Calculated properties

1. Y$_4$Te$_3$I (Cmmm): r2SCAN+rVV10 mass per unit volume 6.04 g/cm3, formation energy with respect to competing phases 143 meV atom⁻¹, E$_{coh}$ per atom 4.60 eV/atom, electronic density of states at the Fermi level N(E$_F$) 0.54 per eV per atom
2. Si$_{0.73}$Sc$_{0.19}$Ti$_{0.08}$O$_{1.739}$N$_{0.111}$ glass: a learned potential ρ$_{mass}$ 2.560 g/cm3, number density 70.589 atoms/nm³, mean cation coordination number 4.303
3. TiFeBe$_4$ intermetallic (P$\bar{6}$m2): r2SCAN meta-GGA mass per unit volume 3.76 g/cm3, formation energy with respect to competing phases 155 meV atom⁻¹, E$_{coh}$ per atom 4.24 eV/atom, electronic density of states at the Fermi level N(E$_F$) 0.12 per eV per atom
4. V$_7$Os intermetallic (I4/mmm): r2SCAN meta-GGA mass per unit volume 8.58 g/cm3, formation energy with respect to competing phases -4 meV atom⁻¹, E$_{coh}$ per atom 5.33 eV/atom, electronic density of states at the Fermi level N(E$_F$) 1.02 per eV per atom
5. ordered CuBSe$_{0.5}$S$_{1.5}$ (C2): r2SCAN meta-GGA mass per unit volume 4.57 g/cm3, formation energy with respect to competing phases 21 meV atom⁻¹, E$_{coh}$ per atom 4.31 eV/atom
6. Sr$_5$VSb$_4$ (strontium vanadium antimonide) (C2): r2SCAN meta-GGA mass per unit volume 4.83 g/cm3, formation energy with respect to competing phases 64 meV atom⁻¹, E$_{coh}$ per atom 3.45 eV/atom
7. ordered Mo$_{0.5}$W$_{0.5}$V$_4$ (P4/n), m/n superlattice, m = 2, n = 2: r2SCAN meta-GGA mass per unit volume 8.272 g/cm3, ⟨d$_{NN}$⟩ 2.593 angstrom, length of lattice vector a 6.749 angstrom, lattice parameter c 6.058 angstrom, mean nearest-neighbour (NN) distance of tungsten for a coordination number of 8 2.617 angstrom, mean nearest-neighbour (NN) distance of molybdenum for a coordination number of 8 2.610 angstrom
8. La2Ni4AgAs3 (P-4m2): r2SCAN meta-GGA mass per unit volume 8.13 g/cm3
9. Co$_3$PtO (cobalt platinum oxide) (R$\bar{3}$m): r2SCAN meta-GGA mass per unit volume 11.09 g/cm3, formation energy with respect to competing phases 365 meV atom⁻¹, E$_{coh}$ per atom 4.73 eV/atom, electronic density of states at the Fermi level N(E$_F$) 0.35 per eV per atom
10. BeCd5Se2Te4 (P3m1): r2SCAN meta-GGA mass per unit volume 5.540 g/cm3, ⟨d$_{NN}$⟩ 2.664 angstrom, length of lattice vector a 4.418 angstrom, lattice parameter c 21.98 angstrom, average nearest-neighbor distance at the 4-coordinate Be site 2.597 angstrom
11. tungsten dinitride (WN$_2$) (Fd$\bar{3}$m): r2SCAN meta-GGA mass per unit volume 4.58 g/cm3, E$_{coh}$ per atom 6.15 eV/atom; vs experiment: WN2 (hexagonal): density 7700 kg/m³
12. HfRhZn intermetallic (Pnma): r2SCAN+rVV10 mass per unit volume 11.78 g/cm3, formation energy with respect to competing phases 77 meV atom⁻¹, E$_{coh}$ per atom 5.39 eV/atom, electronic density of states at the Fermi level N(E$_F$) 0.48 per eV per atom